Within PBEsol, Co1 Si1 V1 (F-43m) is found to have a lowest optical phonon frequency at Γ (imaginary shown as negative) of 308.7 cm⁻¹.